{"compound": "ZrTa2C", "space_group": "C2/m", "method": "HSE", "computed energy gap [eV]": 0.00}
{"compound": "clausthalite (lead(II) selenide)", "system": "structure from r2SCAN with the rVV10 vdW correction", "method": "HSE", "computed energy gap [eV]": 0.74, "expt.": "band gap = 0.26 eV (rocksalt, direct)"}
{"compound": "monoclinic LuYSi2O7", "space_group": "C2", "method": "HSE", "computed energy gap [eV]": 6.57}
{"compound": "monoclinic Rb2PdPtO4", "space_group": "C2", "system": "ordered C2 structure", "method": "PBEsol+DMFT", "computed energy gap [eV]": 0.00}
{"compound": "rhombohedral MgAl10O16", "space_group": "R3m", "method": "HSE", "computed energy gap [eV]": 6.57}
{"compound": "MgBeMn2Te4", "space_group": "R3m", "method": "PBEsol+DMFT", "remark": "not the ground state", "computed energy gap [eV]": 1.73}
{"compound": "Fe5Si3O12", "space_group": "Cc", "method": "HSE", "computed energy gap [eV]": 2.24}
{"compound": "cubic Rb2ZnMnCl6", "space_group": "Fm-3m", "method": "HSE", "computed energy gap [eV]": 3.47}
{"compound": "rhombohedral Ge3Si5", "space_group": "R3m", "method": "SCAN", "computed energy gap [eV]": 0.77}
{"compound": "orthorhombic Cu2NiGeO4", "space_group": "Fmm2", "method": "HSE", "computed energy gap [eV]": 0.55}
{"compound": "rhombohedral Cd5SSe3Te", "space_group": "R3m", "method": "HSE", "computed energy gap [eV]": 0.80}
{"compound": "rhombohedral Cs3Np3ZrSe8", "space_group": "R-3m", "method": "HSE", "computed energy gap [eV]": 1.26}